Calculations on monoclinic Sr2Pt6GaGe (No. 12) with r2SCAN yield a N(E_F) including spin-orbit coupling of 0.33 per eV per atom. With r2SCAN, we obtain for SrMgAuZn2 (Imm2) a N(E_F) including spin-orbit coupling of 0.52 per eV per atom.